compound, symmetry, case, functional, remark, result
Ag14ZnGe, #38, -, DFT-r2SCAN, -, worst-axis ρ0λ 14.9 ×10⁻¹⁶ Ω m²
MgHf2Zr3N6, #12, -, DFT-r2SCAN, -, elastic stiffness C44 182 GPa; elastic stiffness C55 185 GPa; elastic stiffness C66 171 GPa; elastic stiffness C15 -23.3 GPa; elastic stiffness C25 24.1 GPa; elastic stiffness C35 -1.3 GPa
silicon, -, defect pair of the manganese interstitial and a substitutional boron dopant, DFT-r2SCAN, -, trap level Et − Ev (+/0) 0.37 eV
AcScPd2Ga2, #164, -, DFT-r2SCAN, -, Re εr at 633 nm wavelength -2.3; dielectric loss factor ε″ at 633 nm wavelength 10
Al5N2P2As, #160, -2% uniaxial strain along [1-100], PET-OMat-S (machine-learned potential), -, softest optical mode frequency at q = 0 (negative if unstable) 48.05 cm^-1
ordered Hf0.5Zr0.5O2, #7, "defect pair of a scandium substitutional on hafnium and an aluminum substitutional on zirconium, an ordered alloy", DFT-HSE06, Al_Zr–Sc_Hf(+2) can rearrange into a lower defect; the host may rearrange around Al_Zr–Sc_Hf(+2); Al_Zr–Sc_Hf can rearrange into a lower defect, metastable trap level Et − Ev (2+/+) 0.49 eV; metastable trap depth Ec − Et (2+/+) 5.09 eV
NaPu(SO4)2, I-4, -, DFT-r2SCAN, -, atomic volume 12 A^3/atom
La5GaTe8, #82, -, r2SCAN + spin-orbit coupling, -, hole-band spin splitting 16 meV; SOC-induced conduction-band spin splitting 0.00 meV; conduction-band spin-splitting constant α 0.05 eV Å